{"formula": "orthorhombic Cu1 Se3 Sr1 Tb1", "sg": "Cmcm, no. 63", "xc": "DFT-r2SCAN", "mean electron mass [electron masses]": 0.61}
{"formula": "trigonal As1 Cs1 F6 K1", "sg": "P3m1, no. 156", "xc": "DFT (LDA)", "remark": "doubtful: it relaxed to a cell whose proportions differ from the given one's by over 8%", "volume [Å³ per atom]": 15.5}
{"formula": "orthorhombic As1 Ba2 Cd1 P1", "sg": "Cmc2_1, no. 36", "xc": "r²SCAN+rVV10", "distance to the next valence band [eV]": 0.11}
{"formula": "orthorhombic C2 Ge2 Si3 Sn1", "sg": "Fmm2, no. 42", "xc": "GFN1-xTB (tight binding)", "remark": "doubtful: it relaxed to a cell whose proportions differ from the given one's by over 8%", "density of states within about 0.4 eV of the Fermi level [states/eV per atom]": 0.160}
{"formula": "tetragonal Pd4 Sc3 Zr4", "sg": "I4/mmm, no. 139", "xc": "DFT-r2SCAN", "bulk modulus [GPa]": 109}
{"formula": "polar orthorhombic HfO2", "sg": "Pca2_1, no. 29", "case": "diffusion of interstitial Ag, charge state +1", "xc": "DFT-HSE06", "migration barrier (along [0 0 1]) [eV]": 1.27}
{"formula": "V5W2Al", "sg": "I4/mmm", "xc": "DFT-r2SCAN", "reflectance (450 nm) [%]": 53, "reflectance (550 nm) [%]": 52, "reflectance (633 nm) [%]": 57, "reflectance (650 nm) [%]": 59}
{"formula": "AgBiSnS3", "sg": "P21/m", "xc": "r²SCAN+rVV10", "energy above hull [meV/atom]": 111, "cohesive energy [eV/atom]": 3.36, "density [g/cm³]": 6.06, "formation energy with spin-orbit coupling [eV/atom]": -0.240}
{"formula": "cubic Cr3 Pd1", "sg": "Pm-3n, no. 223", "xc": "DFT-r2SCAN", "net moment [μB per atom]": 0.00}
{"formula": "CaAg2Zn3", "sg": "P6/mmm", "case": "(21-31) surface", "xc": "DFT-r2SCAN", "surface energy [J/m²]": 1.00}
{"formula": "MgCu4Al3", "sg": "P4/mmm", "xc": "DFT-r2SCAN", "interband ε2 (0.5 eV)": 31, "interband ε2 (0.75 eV)": 18, "interband ε2 (1 eV)": 25, "interband ε2 (1.25 eV)": 36, "interband ε2 (1.5 eV)": 32, "interband ε2 (2 eV)": 37}
{"formula": "monoclinic F7 Nb1 Rb3", "sg": "Cm, no. 8", "xc": "DFT-r2SCAN", "other spins edge below the valence band top [eV]": 4.98, "other spins edge above the conduction band bottom [eV]": 0.58}
{"formula": "AlxGa1−xP (x = 0.25)/AlP heterojunction (substrate: AlP(110))", "xc": "HSE06+SOC", "electron barrier from the first layer into the second [eV]": -0.448, "hole barrier from the first layer into the second [eV]": 0.471, "calculated first layer's gap [eV]": 2.227, "calculated second layer's gap [eV]": 2.250}
{"formula": "Ge2SbTe4", "sg": "C2/m", "case": "(001) surface, ending in half a plane of Ge over Te", "xc": "r²SCAN+rVV10", "mean surface energy [J/m²]": 0.35, "mean tensile surface stress averaged over directions [N/m]": -0.1}
{"formula": "orthorhombic Bi2 Ca1 O8 Ta1", "sg": "Cmmm, no. 65", "xc": "DFT-r2SCAN", "calculated band gap with spin-orbit coupling [eV]": 0.00}
{"formula": "rhombohedral Cd1 Ga1 Sb1 Te1", "sg": "R3m, no. 160", "xc": "DFT-r2SCAN", "band gap's slope at 300 K (by thermal expansion) [meV/K]": -0.06, "band gap's zero point shift (by thermal expansion) [meV]": -14, "band gap's shift at 300 K (by thermal expansion) [meV]": -21}
{"formula": "Y4MgAu5", "sg": "P4/mmm", "xc": "DFT-r2SCAN", "plasma frequency [eV]": 4.91, "rms Fermi velocity [×10⁵ m/s]": 6.31, "resistivity times mean free path [×10⁻¹⁶ Ω m²]": 13.9, "lowest plasma frequency [eV]": 3.99, "highest plasma frequency [eV]": 5.30, "resistivity times mean free path along best axis [×10⁻¹⁶ Ω m²]": 12.2}
{"formula": "RbKLiAs", "sg": "P21/m", "xc": "vdW-DF", "remark": "doubtful", "hole mass (harmonic mean over directions) [m_e]": 3.951}
{"formula": "monoclinic As6 Ce2 Pu1 Sr3", "sg": "C2/m, no. 12", "xc": "r²SCAN+rVV10", "energy of formation [eV per atom]": -1.45}
{"formula": "rhombohedral Pb3 S3 Se1 Zn1", "sg": "R3m, no. 160", "case": "at the lattice parameters of SnPb3S3Se", "xc": "DFT-PBEsol", "lowest optical phonon at the zone centre (negative if imaginary) [cm⁻¹]": -44.96}
{"formula": "monoclinic Br4 Ca1 Mg1", "sg": "C2/m, no. 12", "xc": "r²SCAN+rVV10", "energy above hull [meV/atom]": 19, "cohesive energy [eV/atom]": 3.65, "density [g/cm³]": 3.62}
{"formula": "GePN3", "sg": "P21", "xc": "DFT-r2SCAN", "remark": "signs depend on the cell's orientation", "piezoelectric strain coefficient (d34) [pC/N]": 6.8, "piezoelectric strain coefficient (d36) [pC/N]": 1.3}
{"formula": "orthorhombic Ga4 Sr3", "sg": "Cmcm, no. 63", "xc": "DFT-r2SCAN", "interband ε2 (3 eV)": 8.2, "interband ε2 (5 eV)": 4.2}
{"formula": "K2PbNpCl8", "sg": "P2/m", "xc": "r²SCAN+rVV10", "mean electron mass [electron masses]": 11.00}
{"formula": "α-PbO2-type SnO2", "case": "C on the O site", "xc": "DFT-HSE06", "remark": "further charges may be stable", "transition level above valence band (0/-1) [eV]": 3.10, "transition level below conduction band (0/-1) [eV]": 0.04}
{"formula": "monoclinic Ag1 Bi1 O6 Sr2", "sg": "P2_1/c, no. 14", "xc": "DFT-r2SCAN", "bulk over shear modulus": 2.93, "longitudinal sound speed [km/s]": 4.39, "transverse sound speed [km/s]": 2.12, "mean sound speed [km/s]": 2.39, "Debye temperature [K]": 288, "minimum lattice thermal conductivity [W/(m K)]": 0.79}
{"formula": "hexagonal Co1 Mg2 Sn1", "sg": "P6_3/mmc, no. 194", "xc": "PBEsol+SOC", "density of states within about 0.2 eV of the Fermi level [states/eV per atom]": 0.573}
{"formula": "cristobalite-type BAsO4", "case": "interstitial As, under the most favorable growth conditions for the defect", "xc": "r²SCAN with HSE06 band edges", "formation energy with Fermi level in mid gap [eV]": 4.45}
{"formula": "tetragonal Co1 Ni1 Pt4", "sg": "P4/mmm, no. 123", "xc": "PBEsol+DMFT", "largest lasting moment of a d shell in the paramagnet [μB]": 1.314, "largest instantaneous moment of a d shell [μB]": 1.795, "mass enhancement of the quasiparticles": 2.078}
{"formula": "cubic Mo1 Ni3", "sg": "Pm-3m, no. 221", "xc": "rev-vdW-DF2", "density of states within about 0.4 eV of the Fermi level [states/eV per atom]": 1.430, "spin polarisation near the Fermi level [%]": 23.73, "largest spin moment on one atom [μB]": 0.898}
{"formula": "orthorhombic Al3 Mn1 Sc4", "sg": "Pmmm, no. 47", "xc": "DFT-r2SCAN", "field gradient Vzz (Mn) [×10²¹ V/m²]": -1.48, "field gradient's asymmetry (Mn)": 0.11, "quadrupole coupling size (Mn) [MHz]": 11.8, "highest NQR line (Mn) [MHz]": 3.54}
{"formula": "hexagonal Cr1 S1 Se1", "sg": "P-6m2, no. 187", "xc": "r²SCAN+rVV10 shifted to the HSE06 gap", "refractive index at long wavelengths": 4.50, "electronic permittivity": 20.3, "refractive index at 589 nm": 4.10, "birefringence at long wavelengths": 1.761, "birefringence at 589 nm": 0.942, "onset of direct absorption at 1 per μm [eV]": 0.45}